According to AM05, CoMo in Pm-3m (remark: another spin order may be lower) has a net moment of 1.85 μB/formula unit.

At the r²SCAN+U level, Mn₃O₂F₆ in Pc shows a magnetic moment of 11.0 μB per formula unit.

According to vdW-DF3-opt2, SnSe in P3̄m1 has a total spin moment of 0.00 μB per formula unit.

At the r²SCAN+rVV10 level, Ca₄LaAsSe₄ in I4/m shows a net moment per formula unit of 0.00 μB.

At the r2SCAN level, PbGd₁₂In₃O₂₄ in R3̄ (remark: the magnetic order is undecided) shows a magnetic moment per formula unit of 1.00 μB.

According to r2SCAN, BaPb₂Si₃O₉ in C2/c has a total magnetic moment of 0.00 μB/formula unit.

At the MVS level, MgCdCuZn₃O₆ in P3 (remark: another spin order may be lower) shows a net magnetic moment of 1.01 μB/formula unit.

At the r²SCAN+rVV10 level, W₇MoSe₁₆ in P6̄m2 shows a net magnetic moment of 0.00 μB per formula unit.

At the HLE17 level, NaTbO₂ in R3̄m (remark: other calculations of this phase find no net moment) shows a magnetic moment per formula unit of 6.0 μB.

At the r2SCAN level, Li₃NpSn₂S₆ in C2/m shows a total magnetic moment per formula unit of 0.00 Bohr magnetons.

At the r2SCAN level, ZnRh₂O₅ in Cc (remark: the magnetic order is undecided) shows a total magnetic moment per formula unit of 2.0 μB.

At the r²SCAN+rVV10 level, LiTl2Br3 in Cmcm shows a net magnetic moment of 0.00 μB/formula unit.

According to r²SCAN+U, Na2HgMoF4 in I4/m has a magnetic moment of 0.00 μB per formula unit.

At the r2SCAN level, Ti4RuB2 in Cmmm shows a total magnetic moment of 0.00 μB per formula unit.

At the r²SCAN+rVV10 level, Fr₄O₅At in I4 shows a magnetic moment per formula unit of 0.00 μB.

At the HSE06 level, ZrMoO₄ in I4₁/amd shows a net magnetic moment of 2.00 μB per formula unit.